Computed values

When ordered GeTe0.8Se0.2 [I4/mmm] is calculated with HSE06 + spin-orbit coupling, the intrinsic Seebeck coefficient along the a axis at 300 K is 349 μV/K, the intrinsic Seebeck coefficient along the a axis at 600 K is 220 μV/K and the intrinsic Seebeck coefficient along the a axis at 900 K is 149 μV/K.

When n-type carriers in O20SnTi9 [C2/m] is calculated with r²SCAN + spin-orbit coupling, the Seebeck coefficient (1e+18 cm⁻³ doping, 900 K) is -825 μV/K, the Seebeck coefficient (1e+19 cm⁻³ doping, 900 K) is -627 μV/K, the Seebeck coefficient (1e+20 cm⁻³ doping, 900 K) is -429 μV/K and the Seebeck coefficient (1e+21 cm⁻³ doping, 900 K) is -231 μV/K.

We ran r2SCAN on Al4Ir3La2Mg [P-4m2] and found that its lightness in the CIE L*a*b* color space is 77, its a* value is 3, its CIE 1976 b* coordinate is -3 and its CIELAB chroma is 4.

When C8H11NO7 [P-1] is calculated with r²SCAN+rVV10, the mean atomic volume is 8.2 Å³ per atom.

When Ca2InRh4Sb3 [P-4m2] is calculated with r2SCAN, the occupied Sb 5s band centre relative to EF is -10.28 eV, the number of electrons in occupied 5p states per Sb atom is 3.5 and the occupied Sb 5p band centre relative to EF is -3.88 eV.

We ran r2SCAN on Gd2MoO6 [C2/c] and found that its c-axis hole mass mh,c is 0.94 m₀.

When BaPb2 [Pnma] is calculated with r²SCAN+SOC, the mean atomic volume is 38.4 Å³ per atom.

When alpha-oxygen (at 6 GPa) is calculated with r²SCAN+D3(BJ), the min. optical phonon freq. at Γ (imag. as negative) is 49.56 1/cm.

We ran r²SCAN+rVV10 on C14H15NOS [Pc] and found that its number of electrons in occupied 2p states per C atom is 2.8, its occupied C 2p band centre relative to the VBM is -4.88 eV, its number of electrons in occupied 1s states per H atom is 0.6, its occupied H 1s band centre relative to the VBM is -5.99 eV, its number of electrons in occupied 2p states per O atom is 4.6 and its occupied O 2p band centre relative to the VBM is -5.04 eV.

When Hf4RhZr [P4/mmm] is calculated with r2SCAN, the R(589 nm) is 50.01 %, the optical constant n at 589 nm is 3.052, the imaginary refractive index (589 nm) is 2.829, the optical constant n at 193 nm is 1.482 and the imaginary refractive index (193 nm) is 2.166.

We ran r2SCAN on Ag2P2Sr [I4/mmm] and found that its reflectance (λ = 450 nm) is 40 %, its reflectance (λ = 550 nm) is 44 %, its reflectance (λ = 633 nm) is 40 % and its reflectance (λ = 650 nm) is 40 %.

When Sc3As2S [P-3m1] (+1.2% biaxial strain in the (0001) plane) is calculated with r2SCAN, the min. optical phonon freq. at Γ (imag. as negative) is 115.8 1/cm.

When Ag2GeLi [Fm-3m] is calculated with r2SCAN, the shortest Ag–Ge distance is 2.75 Å and the shortest Li–Ag distance is 2.75 Å.

We ran r²SCAN+rVV10 with HSE06 band edges on Sn on Bi's site in BiInTe2 [R3m] (remark: The perfect crystal gains by a distortion that a defect or a carrier set off in another calculation, so it is probably unstable at 0 K, and these numbers are for the undistorted form) and found that its (1−/0) defect level above the top of the valence band is 0.00 eV and its (1−/0) defect level below the bottom of the conduction band is 0.15 eV.

We ran r²SCAN+rVV10 on Ba4SnAs4 [P42/nmc] and found that its DOS effective mass md* of the conduction band is 1.2 m₀, its 300 K effective density of conduction-band states NC is 3.2e+19 cm^-3, its ΔE to next CB is 0.40 eV, its valence-band hole effective mass is 0.98 m₀, its m*_DOS,h is 2.0 m₀ and its effective valence band density of states (300 K) is 7e+19 cm^-3.

We ran r2SCAN on HoIr3B2 [P6/mmm] (remark: 4f moments left out) and found that its magnetization M is 0.00 μB per atom.